DFT (r2SCAN) gives Ir2TiCaSi in I-4m2 an unscreened Drude plasma frequency ħω_p of 3.65 eV, a minimum unscreened ħω_p over polarizations of 3.52 eV, a ħω of the lowest plasmon of 15.28 eV, a solar energy absorption of an opaque layer of 49 %, a luminous transmittance T_lum for a 10 nm thin film of 31 % and a hyperbolic window width of 0.00 eV.

r2SCAN+rVV10 predicts that BiCuSrSb in P4/nmm has a density of states at the Fermi level of 0.44 per eV per atom.